crystal & space group & method & Debye-averaged speed of sound [km s⁻¹] & maximum speed of sound in any direction [km s⁻¹] & speed of the slowest acoustic mode in its slowest direction [km s⁻¹] & acoustic impedance Z (polycrystal) [MRayl] & Cahill minimum thermal conductivity κ$_{min}$ at 300 K [W m⁻¹ K⁻¹] \\
\hline
trigonal V$_{3}$BaS$_{6}$I$_{2}$ & P321 & r²SCAN & 0.95 & 5.15 & 0.46 & 10.2 & 0.36 \\